Computed values

* Mn₂IrPt [P4/mmm, tetragonal]: GGA-PBE site magnetic moment (max.) 3.27 μ_B, magnetisation μ_0M 0.00 T, magnitude of the spin polarization at the Fermi level 0.0 %, E(lowest non-FM order) − E(FM) -349 meV per magnetic atom
* SrEu₂Cl₆ [P3̄, trigonal]: r²SCAN site magnetic moment (max.) 6.90 μ_B, magnetisation μ_0M 0.70 T, E(lowest non-FM order) − E(FM) 1 meV per magnetic atom
* CoMnF4 [P2/m]: r2SCAN+U (remark: the magnetic order is undecided) site magnetic moment (max.) 4.25 μ_B, magnetisation μ_0M 0.79 T, E(lowest non-FM order) − E(FM) -11 meV per magnetic atom
* CsSnVF₆ [Imma, orthorhombic]: r2SCAN+U site magnetic moment (max.) 1.52 μ_B, magnetisation μ_0M 0.00 T, E(lowest non-FM order) − E(FM) -6 meV per magnetic atom
* Cd₃Cr₂O₆ [C2/m, monoclinic]: r2SCAN+U site magnetic moment (max.) 2.43 μ_B, magnetisation μ_0M 0.00 T, E(lowest non-FM order) − E(FM) -25 meV per magnetic atom
* NpSI [Pmmn, orthorhombic]: r2SCAN+rVV10 site magnetic moment (max.) 3.65 μ_B, magnetisation μ_0M 0.00 T
* Zr₂VCo₃ [R3̄m, rhombohedral]: r²SCAN (remark: the magnetic order is undecided) site magnetic moment (max.) 0.87 μ_B, magnetisation μ_0M 0.00 T, magnitude of the spin polarization at the Fermi level 0.0 %, E(lowest non-FM order) − E(FM) -2 meV per magnetic atom
* Ba₄SrTl₂Bi [I4/mcm, tetragonal]: r2SCAN+rVV10 site magnetic moment (max.) 0.13 μ_B, magnetisation μ_0M 0.03 T, magnitude of the spin polarization at the Fermi level 98 %, E(lowest non-FM order) − E(FM) 66 meV per magnetic atom
* Sc₂Co₂In [P4/mbm, tetragonal]: r²SCAN (remark: the magnetic order is undecided) site magnetic moment (max.) 1.45 μ_B, magnetisation μ_0M 0.25 T, magnitude of the spin polarization at the Fermi level 41 %, E(lowest non-FM order) − E(FM) 4 meV per magnetic atom
* BaTi4S8 [R-3m]: r²SCAN (remark: the magnetic order is undecided) site magnetic moment (max.) 0.24 μ_B, magnetisation μ_0M 0.02 T, magnitude of the spin polarization at the Fermi level 3 %, E(lowest non-FM order) − E(FM) 0.0 meV per magnetic atom
* Cs₃V₂Cl₉ [P6₃/mmc, hexagonal]: r2SCAN+U (remark: the magnetic order is undecided) site magnetic moment (max.) 1.71 μ_B, magnetisation μ_0M 0.00 T, E(lowest non-FM order) − E(FM) -1 meV per magnetic atom
* MgCrN2 [R-3m]: r²SCAN site magnetic moment (max.) 2.00 μ_B, magnetisation μ_0M 0.63 T, magnitude of the spin polarization at the Fermi level 100 %, E(lowest non-FM order) − E(FM) 37 meV per magnetic atom
* Zr₂Cu₄Zn [R3̄m, rhombohedral]: r²SCAN (remark: the magnetic order is undecided) site magnetic moment (max.) 0.06 μ_B, magnetisation μ_0M 0.03 T, magnitude of the spin polarization at the Fermi level 6 %, E(lowest non-FM order) − E(FM) 1 meV per magnetic atom
* Na₂CaCuF₇ [Imma, orthorhombic]: r²SCAN site magnetic moment (max.) 1.17 μ_B, magnetisation μ_0M 0.00 T, E(lowest non-FM order) − E(FM) -185 meV per magnetic atom
* Rb₂AgCoCl₆ [C2/m, monoclinic]: r2SCAN+U+rVV10 (remark: the magnetic order is undecided) site magnetic moment (max.) 2.66 μ_B, magnetisation μ_0M 0.00 T
* Ti3V2F15 [P2/m]: r2SCAN+U (remark: the magnetic order is undecided) site magnetic moment (max.) 1.62 μ_B, magnetisation μ_0M 0.00 T, E(lowest non-FM order) − E(FM) -24 meV per magnetic atom